Calculated properties

[r2SCAN meta-GGA] Ta2W2C3 in No. 139, dilute O impurity: heat of solution of O on C's site = -2.44 eV, heat of solution of O on C's site at saturation = 1.48 eV, change of volume by one atom of O on C's site = 0.2 Å³